First-principles data

DFT (r2SCAN) run on MnCo₂Ni₈ in C2/m finished: magnetic moment = 13.03 μB/formula unit